DFT results

tetragonal CrO$_6$TiW [No. 102], (110) face, 3 O termination above Cr$_2$Ti$_2$W$_2$O$_6$, from the bulk band edges | r2SCAN+U | surface ionization energy 6.2 eV
orthorhombic CaPb$_4$S$_5$ [No. 71], (001) face, 10.4 Å thick | PBEsol | surface ionization energy 4.4 eV
Ca$_3$Ga$_2$O$_{12}$Si$_3$ garnet, (110) face, a half-occupied layer of O termination above 2 O, from the bulk band edges | r2SCAN | surface ionization energy 7.4 eV
monoclinic C$_6$H$_{12}$CaMnO$_{12}$ [No. 15], (10-1) face, H (out of 3 H) termination above 2 H (out of 3 H) and C, from the bulk band edges | r2SCAN+U+rVV10 | surface ionization energy 5.3 eV
α-aluminium trifluoride, (0001) face, a half-occupied layer of F termination above Al, from the bulk band edges | r2SCAN | surface ionization energy 13.2 eV
orthorhombic Mg$_3$O$_4$Zn [No. 65], (241) face, Mg3O4Zn termination above Mg3O4Zn, from the bulk band edges | r2SCAN | surface ionization energy 5.7 eV
tetragonal Se$_4$TeZn$_5$ [No. 119], (001) face, a half-occupied layer of Zn termination above Te, from the bulk band edges | r2SCAN | surface ionization energy 5.2 eV
orthorhombic LaO$_7$TaY$_2$ [No. 63], (001) face, Y$_2$O$_3$ termination above 2 O, from the bulk band edges | r2SCAN | surface ionization energy 5.2 eV
BiPO4 [P21/m], (101) surface, ending in O over O and BiP, from the bulk band edges | r2SCAN | surface ionization energy 7.7 eV
monoclinic As$_2$CaO$_6$ [No. 15], (110) face | r2SCAN | surface ionization energy 7.4 eV
strontianite (SrCO3) [Pnma], (101) surface | r2SCAN | surface ionization energy 5.5 eV
Be2GaSi2N5 [Cc], (010) surface | r2SCAN | surface ionization energy 6.0 eV
dicalcium manganate, (010)-oriented slab, thickness ≈ 14 Å, indices referred to the ordered cell | r2SCAN | ionization potential 4.5 eV
monoclinic AlIn$_2$Te$_3$ [No. 12], (20-1) face | r2SCAN+rVV10 | surface ionization energy 5.1 eV
triclinic silver(II) hexafluoroantimonate [No. 2], (100) face, F termination above 2 F, from the bulk band edges | r2SCAN+rVV10 | surface ionization energy 10.1 eV
monoclinic AsSb$_3$Se$_6$ [No. 11], (001) face, Se termination above Sb and Se, from the bulk band edges | r2SCAN+rVV10 | surface ionization energy 4.8 eV